First-principles data

r2SCAN+rVV10 run on wurtzite HgS (P63mc) finished: modulus of elasticity in shear = 13 GPa, E-modulus = 37 GPa